Computed values

[r²SCAN] BiZnO3 (space group P-1): energy separation between the two highest valence bands = 0.08 eV